Computed values

At the r2SCAN meta-GGA level, GeNCl (Pca21) shows an electron effective mass for density of states calculations of 0.45 m₀, an electron effective mass in the lightest direction of 0.33 m₀, an effective electron mass m$_n$* in the direction of largest mass of 0.69 m₀, a vertical energy gap from the conduction band edge to the next band up of 1.50 eV, a density of states effective mass of holes m$_{dh}$ of 4.84 m₀ and a smallest principal effective mass of holes of 1.99 m₀.

According to r²SCAN+rVV10, AgI (silver(I) iodide) (#63) has an electron effective mass for density of states calculations of 1.31 m₀, an electron effective mass in the lightest direction of 0.32 m₀, an effective electron mass m$_n$* in the direction of largest mass of 2.81 m₀, a vertical energy gap from the conduction band edge to the next band up of 0.51 eV, a density of states effective mass of holes m$_{dh}$ of 1.65 m₀ and a smallest principal effective mass of holes of 0.26 m₀. Experiment gives AgI (phase not stated) an electron mass of 0.53 m_e (weighted average over directions).

According to r²SCAN+rVV10, ThTe$_3$ (thorium tritelluride) (#11) has an electron effective mass for density of states calculations of 1.23 m₀, an electron effective mass in the lightest direction of 0.12 m₀, an effective electron mass m$_n$* in the direction of largest mass of 7.47 m₀, a vertical energy gap from the conduction band edge to the next band up of 0.37 eV, a density of states effective mass of holes m$_{dh}$ of 1.93 m₀ and a smallest principal effective mass of holes of 0.88 m₀.

According to r²SCAN+D4, Br$_3$Sb$_4$ (#147) has an electron effective mass for density of states calculations of 0.53 m₀, a minimum energy separation to the next conduction band for states near the CBM of 0.06 eV, an electron effective mass in the lightest direction of 0.46 m₀, an effective electron mass m$_n$* in the direction of largest mass of 0.89 m₀, a vertical energy gap from the conduction band edge to the next band up of 0.56 eV and a density of states effective mass of holes m$_{dh}$ of 1.90 m₀.

According to r2SCAN meta-GGA, BaO$_2$Sn (#15) has an electron effective mass for density of states calculations of 0.67 m₀, an electron effective mass in the lightest direction of 0.34 m₀, an effective electron mass m$_n$* in the direction of largest mass of 1.42 m₀, a vertical energy gap from the conduction band edge to the next band up of 1.18 eV, a density of states effective mass of holes m$_{dh}$ of 2.51 m₀ and a smallest principal effective mass of holes of 1.33 m₀.

At the r2SCAN meta-GGA level, Sr$_3$SiO$_5$ (tristrontium silicate) (#130) shows an electron effective mass for density of states calculations of 0.42 m₀, an electron effective mass in the lightest direction of 0.42 m₀, an effective electron mass m$_n$* in the direction of largest mass of 0.43 m₀, a vertical energy gap from the conduction band edge to the next band up of 0.37 eV, a density of states effective mass of holes m$_{dh}$ of 8.88 m₀ and a smallest principal effective mass of holes of 1.59 m₀.